{"formula": "KCl (face-centered cubic, Fm-3m, Z = 4, powder)", "source": "lab-measured", "unit cell volume [Å³]": 248.9}